{"compound": "AlTi2Ge3", "space_group": "Amm2, orthorhombic", "method": "r2SCAN meta-GGA", "mean energy for a set of vacant lattice sites [eV]": 1.47}